Computed values

Task: estimate the r2SCAN result for TlZnZr6 in Pm-3.
Answer: net moment 0.00 μB/formula unit

Q: What does r2SCAN give for Fe2GaGeNi12 in I4/mmm (remark: another spin order may be lower)?
A: The magnetic moment is 12.48 μB per formula unit.

Q: What does r²SCAN+rVV10 give for InSb in Pbam?
A: The magnetic moment is 0.00 μB per formula unit.

Q: What does r²SCANh give for F6GePb in R-3m?
A: The total magnetic moment is 0.00 μB/formula unit.